Simulation summary

Task: estimate the r²SCAN+rVV10 result for Li2MgGeSe4 (P21).
Answer: unit cell volume 385.8 Å³ and number of atoms in the cell 16

Q: What does DFT-r2SCAN give for intermetallic Ca₄Ag₃Ga (Pmm2, orthorhombic)?
A: The unit cell volume is 212.3 Å³ and the number of formula units Z is 1.

Q: What does DFT-r2SCAN give for intermetallic Nb₂Ga₃ (Fdd2, orthorhombic)?
A: The unit cell volume is 638.0 Å³, the number of atoms in the cell is 40 and the volume per atom is 15.95 Å³.

Q: What does DFT-PBEsol give for ZrTaC2 (P4/mmm)?
A: The unit cell volume is 46.99 Å³ and the number of formula units Z is 1.

Q: What does HSE06+D3 give for Na₂IrO₃ (sodium iridate) (C2/m, monoclinic)?
A: The unit cell volume is 258.2 Å³ and the number of atoms in the cell is 24.

Q: What does DFT-r2SCAN give for Bi4S3F6 (I-43d)?
A: The unit cell volume is 1076 Å³ and the number of atoms in the cell is 52.

Task: estimate the r²SCAN+rVV10 result for AsLa₄PS₂ (P2/m, monoclinic).
Answer: unit cell volume (Z = 1) 215.2 Å³

Q: What does DFT-r2SCAN give for GdCoGe (gadolinium cobalt germanide) (Pnma, orthorhombic)?
A: The unit cell volume is 216.0 Å³, the number of formula units Z is 4 and the volume per atom is 18.00 Å³.

Q: What does DFT-r2SCAN give for beta-lithium beryllium silicate?
A: The unit cell volume (16 atoms) is 140.5 Å³.

Task: estimate the DFT-r2SCAN result for intermetallic CaZrIr₄Al₃ (P4/mmm, tetragonal).
Answer: unit cell volume (Z = 1) 155.1 Å³ and volume per atom 17.23 Å³

Q: What does DFT-HSE06 give for intermetallic In₂Cu₃ (R-3m, rhombohedral)?
A: The unit cell volume (hexagonal axes) is 262.0 Å³, the number of formula units Z is 3 and the volume per atom is 17.47 Å³.

Task: estimate the DFT-PBEsol result for GePd₈Si₃ (Pm, monoclinic).
Answer: unit cell volume 170.2 Å³ and number of formula units Z 1

Q: What does PET-MAD-S 1.6 (machine-learned potential) give for Na₄PdPtH₄ (sodium palladium platinum hydride) (Cmmm, orthorhombic)?
A: The unit cell volume (Z = 2) is 280.5 Å³.

Q: What does DFT-PBEsol give for intermetallic Co₂Sn₃ (C2/m, monoclinic)?
A: The unit cell volume is 555.3 Å³, the number of atoms in the cell is 30 and the volume per atom is 18.51 Å³.

Task: estimate the DFT-r2SCAN result for C₂Ge₅Si₈Sn (Fmm2, orthorhombic).
Answer: unit cell volume 1199 Å³ and number of formula units Z 4

Q: What does DFT-PBE give for PdNi3GeSi3 (Pm)?
A: The unit cell volume (8 atoms) is 106.7 Å³.

Task: estimate the DFT-PBEsol result for C₄SSeTe₂Tl₈ (R3m, rhombohedral).
Answer: unit cell volume (hexagonal axes) 1199 Å³ and number of atoms in the cell 48

Q: What does DFT-PBEsol give for IrNiGe (iridium nickel germanide) (Amm2, orthorhombic)?
A: The unit cell volume (Z = 6) is 237.6 Å³ and the volume per atom is 13.20 Å³.

Q: What does DFT-HSE06 give for intermetallic W₃Ta₂NbAl₂ (Pm, monoclinic)?
A: The unit cell volume (Z = 1) is 129.7 Å³ and the volume per atom is 16.21 Å³.

Task: estimate the DFT-r2SCAN result for intermetallic TiTa (P4/mmm, tetragonal).
Answer: unit cell volume (Z = 4) 141.6 Å³

Task: estimate the SevenNet-0+D3(BJ) (machine-learned potential) result for BiSeCl (bismuth selenochloride) (P2₁/m, monoclinic).
Answer: unit cell volume 174.0 Å³ and number of formula units Z 2

Q: What does DFT-r2SCAN give for BaF₂O₂Zr (Cmc2₁, orthorhombic)?
A: The unit cell volume is 381.8 Å³, the number of formula units Z is 4 and the volume per atom is 15.91 Å³.

Task: estimate the PET-OMAD-S (machine-learned potential) result for CaCl₆GeIn₂ (R3, rhombohedral).
Answer: unit cell volume (hexagonal axes, 30 atoms) 849.3 Å³ and volume per atom 28.31 Å³

Task: estimate the DFT-PBEsol result for intermetallic Ir₂Co₂NiAl₅ (C2/m, monoclinic).
Answer: unit cell volume 247.6 Å³, number of atoms in the cell 20 and volume per atom 12.38 Å³

Task: estimate the HISS result for CdGaPSe (R3m, rhombohedral).
Answer: unit cell volume (hexagonal axes) 284.1 Å³ and number of atoms in the cell 12

Task: estimate the DFT-r2SCAN result for AsO₇P₂Rb (C2, monoclinic).
Answer: unit cell volume 346.7 Å³, number of atoms in the cell 22 and volume per atom 15.76 Å³

Task: estimate the SevenNet-0 (machine-learned potential) result for BeGeHgTe₄ (I-4, tetragonal).
Answer: unit cell volume (14 atoms) 435.5 Å³ and volume per atom 31.11 Å³

Task: estimate the DFT-PBEsol result for Al₂AsIn₂N₃ (Pmm2, orthorhombic).
Answer: unit cell volume (8 atoms) 122.2 Å³ and volume per atom 15.28 Å³

Task: estimate the r²SCAN+rVV10 result for CaSnF₆ (calcium tin fluoride) (P4₂/mcm, tetragonal).
Answer: unit cell volume (Z = 2) 209.8 Å³ and volume per atom 13.11 Å³

Task: estimate the mBEEF result for IrNTe (P21/c).
Answer: unit cell volume (Z = 4) 182.2 Å³

Q: What does CHGNet 0.3.0 (machine-learned potential) give for intermetallic Ag₃CuRu₂ (Amm2, orthorhombic)?
A: The unit cell volume is 190.5 Å³ and the number of atoms in the cell is 12.

Task: estimate the r²SCAN+rVV10 result for AgAsSe₂ (C2/c, monoclinic).
Answer: unit cell volume (Z = 8) 756.8 Å³